Computed values

At the r²SCAN level, Cu4Si2TeSe5 [#8] shows a volume of the unit cell of 517.5 Å³ and a number of atoms in the cell of 24.
At the PBEsol level, BaSrRhSi [#160] shows a volume of the unit cell (hexagonal axes) of 391.6 Å³ and a number of atoms in the cell of 12.